Q: What does r2SCAN+rVV10, with faces that a learned potential relaxed and DFT didn't give for CoSn$_8$ (space group P$\bar{6}$2m) (face: (0 0 1))?
A: The formation energy of a 5 nm particle, from slabs that a learned potential relaxed and DFT didn't is 0.239 eV per atom.